First-principles data

Ho2Te5 [Cmcm] by r²SCAN+rVV10 (remark: 4f levels left out) → energy above the convex hull 15 meV atom⁻¹, DOS(E<sub>F</sub>) 0.16 per eV per atom, bare electronic specific heat coefficient γ 2.59 mJ/(mol K²), theoretical density 7.90 g cm⁻³, spin-orbit-corrected formation energy per atom -1.177 eV per atom
Ti2Co5GaB2 [P4/mbm] by r2SCAN → energy above the convex hull 51 meV atom⁻¹, cohesive energy per atom 5.31 eV per atom, DOS(E<sub>F</sub>) 0.40 per eV per atom, bare electronic specific heat coefficient γ 9.5 mJ/(mol K²), theoretical density 7.66 g cm⁻³